Simulation summary

Formula; Symmetry; Functional; Remark; Result
CuPt2Hf; I4/mmm; vdW-DF3-opt2; -; "unit cell volume 122.9 Å³; number of formula units Z 2; volume per atom 15.36 Å³"
Pb4Li9; P6_3/mmc; DFT-PBE; -; unit cell volume (26 atoms) 532.9 Å³
Ni4Pt4RuFe; P4mm; DFT-PBEsol; -; "volume of the conventional unit cell 127.5 Å³; number of formula units Z 1"
HgYNS; R-3m; HSE06+D3(BJ); -; "volume of the conventional unit cell (hexagonal axes) 454.0 Å³; number of atoms in the cell 24"
GaCo4MnVSi; I4_1md; DFT-r2SCAN; -; "conventional cell volume (32 atoms) 361.9 Å³; volume per atom 11.31 Å³"
Mn4MgDy3Si4; P4mm; DFT-r2SCAN; -; volume of the unit cell (12 atoms) 223.0 Å³
Ca2Sr2As2O; I4/mmm; r2SCAN+rVV10; -; volume of the conventional unit cell (Z = 2) 339.8 Å³
MgK4AsP; R3m; DFT-PBEsol; -; "unit cell volume (hexagonal axes) 769.6 Å³; number of formula units Z 3; volume per atom 36.65 Å³"
LiY2Ti2O5S2; Immm; DFT-r2SCAN; -; "volume of the unit cell (Z = 2) 335.0 Å³; volume per atom 13.96 Å³"
Ba4SeS5; Cm; DFT-r2SCAN; -; "unit-cell volume 605.7 Å³; number of formula units Z 2"
KNbO3; Pm-3m; DFT (LDA); -; "unit cell volume 62.10 Å³; number of atoms in the cell 5; volume per atom 12.42 Å³"
MgLa2CrO6; R-3; DFT-PBE; -; "conventional cell volume (hexagonal axes) 360.0 Å³; number of formula units Z 3; volume per atom 12.00 Å³"
Te; Cmmm; DFT-PBEsol; doubtful; volume of the unit cell (2 atoms) 62.35 Å³
CdAg2SiS4; Pc; DFT-r2SCAN; -; "cell volume V 357.1 Å³; number of formula units Z 2"
Sr2CdS3; Immm; r2SCAN+D3(BJ); -; cell volume (Z = 2) 296.1 Å³
Ir7Ru; Fm-3m; DFT (LDA); -; "unit-cell volume (Z = 4) 437.2 Å³; volume per atom 13.66 Å³"
AuAgS; Cmme; DFT-r2SCAN; -; volume of the unit cell (12 atoms) 301.3 Å³
MoSi2-type Al2Fe; I4/mmm; DFT-PBE; -; conventional cell volume (6 atoms) 76.69 Å³
Hf3SnO8; C2/c; DFT-r2SCAN; -; cell volume (Z = 4) 582.2 Å³
AlGa2Au3; Pmmn; DFT-PBEsol; -; cell volume V (12 atoms) 202.2 Å³
Al4Si3O12; I4122; DFT-r2SCAN; -; "volume of the conventional unit cell 711.4 Å³; number of formula units Z 4"
AgTaZr; P4/nmm; PET-OMAD-S (machine-learned potential); -; cell volume (6 atoms) 111.9 Å³
CrInF3; C2/m; r2SCAN+U+rVV10; -; "cell volume 306.8 Å³; number of formula units Z 4"
Al2Be3Co; R-3m; DFT-r2SCAN; -; unit-cell volume (hexagonal axes, 18 atoms) 184.3 Å³
ordered Sn0.125Si0.375Ge0.5; P-43m; SevenNet-0 (machine-learned potential); -; "unit cell volume 187.0 Å³; number of atoms in the cell 8"
Ti2SrBaO6; P4/mmm; SevenNet-l3i5 (machine-learned potential); -; "cell volume V 127.0 Å³; number of atoms in the cell 10"
CoFe15; Pm-3m; DFT-r2SCAN; -; conventional cell volume (16 atoms) 186.1 Å³
YTaC2; Pnma; DFT-r2SCAN; -; unit cell volume (16 atoms) 222.1 Å³
ordered Ba0.25Ca0.75Se; P4/mmm; DFT (LDA); -; unit cell volume (8 atoms) 218.8 Å³
Ga3InP2As2; Pm; DFT-HSE06; -; "conventional cell volume 183.2 Å³; number of formula units Z 1; volume per atom 22.90 Å³"
Zn2MgS3; Cmc2_1; DFT-r2SCAN; -; "unit-cell volume 493.8 Å³; number of atoms in the cell 24"
Ga2O3; R3m; PET-OMat-S (machine-learned potential); -; "unit cell volume (hexagonal axes) 160.1 Å³; number of atoms in the cell 15"